[r²SCAN] orthorhombic Ca3Pt4Ge4 in #71: average net Bader charge per Ca atom = 1.39 e, average net Bader charge per Pt atom = -0.94 e, average net Bader charge per Ge atom = -0.10 e